crystal & theory & logarithmic mean energy of the phonons that couple [meV] & London penetration depth without defects [nm] & coherence length without defects [nm] & product of λ and the phonons' mean square energy [meV²] \\
\hline
EuGe2-type BaSi2 & PBEsol & 19.9 & 58 & 1797 & 263 \\